At the r2SCAN+rVV10 level, PdNb2Te6 (No. 12) shows a unit cell volume (18 atoms) of 491.3 Å³ and a volume per atom of 27.30 Å³.
According to r2SCAN meta-GGA, MgAuGa (P-62m) has a cell volume V (Z = 3) of 159.2 Å³.
At the DFT (PBEsol) level, Ga7AlSb8 (No. 25) shows a cell volume V of 458.2 Å³ and a number of formula units Z of 1.
At the B3LYP level, 1T-ZrSe2 (P-3m1) (remark: it relaxed far from the starting structure) shows a unit cell volume of 123.8 Å³ and a number of formula units Z of 1.
At the r2SCAN+rVV10 level, Sc3TiO6 (No. 148) shows a cell volume V (hexagonal axes) of 694.2 Å³, a number of atoms in the cell of 60 and a volume per atom of 11.57 Å³.
According to r2SCAN+U, Rb3NiF6 (No. 87) has a volume of the unit cell (Z = 2) of 358.4 Å³ and a volume per atom of 17.92 Å³.
According to DFT (PBEsol), Lu4CS3 (No. 139) has a volume of the conventional unit cell of 285.4 Å³ and a number of formula units Z of 2.
According to r2SCAN meta-GGA, L12 YAl3 (Pm-3m) has a unit cell volume (Z = 1) of 76.44 Å³ and a volume per atom of 19.11 Å³.